SevenNet-l3i5 (machine-learned potential) gives AlB2-type TiB2 a volume of the conventional unit cell of 25.75 Å³ and a number of formula units Z of 1.
r²SCAN+rVV10 gives Rb4Ce3BiTe8 (R-3m) a cell volume V (hexagonal axes) of 1892 Å³ and a number of atoms in the cell of 48.
PBEsol+U predicts that BiSbO4 (I41/a) has a unit-cell volume (24 atoms) of 326.5 Å³.
DFT-PBE gives Ag a conventional cell volume (4 atoms) of 71.27 Å³.
DFT (LDA) gives Au1 Co2 Zn1 (No. 12) a unit cell volume (8 atoms) of 99.47 Å³ and a volume per atom of 12.43 Å³.
DFT-PBEsol predicts that As1 Nb4 P5 Ta2 (No. 8) has a volume of the conventional unit cell (24 atoms) of 378.8 Å³ and a volume per atom of 15.78 Å³.
MACE-MPA-0 (machine-learned potential) gives TaNbV3Mn (R3m) a cell volume (hexagonal axes) of 265.8 Å³, a number of formula units Z of 3 and a volume per atom of 14.76 Å³.
DFT (r2SCAN) gives Al5 In2 Sb7 (No. 119) a unit cell volume (Z = 2) of 867.7 Å³.
r²SCANh gives Cs1 I1 O3 (No. 11) a conventional cell volume of 235.6 Å³ and a number of formula units Z of 2.
DFT (r2SCAN) predicts that S1 Sc1 (No. 194) has a conventional cell volume (Z = 2) of 72.09 Å³.
DFT (r2SCAN) predicts that S1 Sc4 Zr1 (No. 15) has a conventional cell volume (24 atoms) of 554.4 Å³.
DFT (r2SCAN) gives Ca3 In3 Mg1 Sr1 (No. 160) a unit-cell volume (hexagonal axes, Z = 3) of 720.7 Å³ and a volume per atom of 30.03 Å³.
MACE-MPA-0 (machine-learned potential) gives Cd1 Na2 O4 Sn1 (No. 82) a volume of the unit cell (16 atoms) of 265.3 Å³ and a volume per atom of 16.58 Å³.
DFT (r2SCAN) predicts that Cu2 Ge1 S3 Te1 Zn1 (No. 8) has a unit-cell volume (Z = 2) of 327.4 Å³.
r²SCAN+rVV10 predicts that H4 N1 O8 V3 (No. 11) has a unit cell volume of 321.9 Å³, a number of formula units Z of 2 and a volume per atom of 10.06 Å³.
LAK predicts that B3 AlP has a cell volume V (8 atoms) of 166.1 Å³ and a volume per atom of 20.77 Å³.
DFT (r2SCAN) gives Ag5 Ca4 Sr1 (No. 123) a unit cell volume of 259.6 Å³ and a number of formula units Z of 1.
r²SCAN+rVV10 gives CdAl2SiN4 (Pmn21) a volume of the unit cell (Z = 2) of 177.1 Å³.
DFT-PBEsol predicts that Bi2 In1 Sn2 Tl1 (No. 8) has a unit-cell volume of 1360 Å³, a number of formula units Z of 8 and a volume per atom of 28.33 Å³.
MS2 predicts that B2 Fe2 O5 (No. 2) has a conventional cell volume of 180.2 Å³ and a number of atoms in the cell of 18.
hybrid DFT (HSE06) predicts that TeO2 (Pbcn) has a cell volume (12 atoms) of 201.2 Å³.
hybrid DFT (HSE06) gives Mg3Zr4Al (P4/mmm) a conventional cell volume (8 atoms) of 167.9 Å³.
DFT (LDA) predicts that Cd2 S3 Sn1 (No. 139) has a unit cell volume (Z = 2) of 244.7 Å³.
DFT-PBEsol predicts that Ca1 Ga2 Mg2 (No. 139) has a unit cell volume of 222.0 Å³ and a number of formula units Z of 2.